Computed values

[r2SCAN] Sc2MoO6 (Pbcn): cell volume = 418.3 Å³, number of atoms in the cell = 36
[r2SCAN] ZnAl2SiN4 (Pmn2_1): volume of the conventional unit cell = 165.6 Å³, number of formula units Z = 2, volume per atom = 10.35 Å³
[LDA] Na5LiSe6 (Amm2) (remark: doubtful): cell volume V = 552.6 Å³, number of formula units Z = 2, volume per atom = 23.02 Å³
[PET-OMat-S (machine-learned potential)] In2O3 (C2/m): unit cell volume = 383.2 Å³, number of formula units Z = 6, volume per atom = 12.77 Å³